DFT results

Task: estimate the PET-OMAD-S (machine-learned potential) result for Na2Mg2PAs [P4mm].
Answer: unit cell volume 132.0 Å³, number of atoms in the cell 6 and volume per atom 22.00 Å³